Calculated properties

## GeNb2O6 [C2/c, no. 15]
HSE06 results
magnetization M: 0.0 μB per atom

## Ag2HgSnS4 [Pmn21]
r2SCAN+rVV10 results
magnetization M: 0.0 μB per atom

## ScTiZn2 [P4/mmm, no. 123]
r2SCAN results
magnetization M: 0.0 μB per atom

## AgCu4F8 [C2/m, no. 12]
r2SCAN results
magnetization M: 0.2 μB per atom

## ZrCrSi [Pnma, no. 62]
r2SCAN results
magnetization M: 0.0 μB per atom

## C15 ZrMo2 [Fd-3m, no. 227]
LAK results
magnetization M: 0.0 μB per atom

## TiHg [P4/nmm, no. 129]
AM05 results
magnetization M: 0.1 μB per atom

## RbSrMoF6 [Imma, no. 74]
r2SCAN+U results
magnetization M: 0.3 μB per atom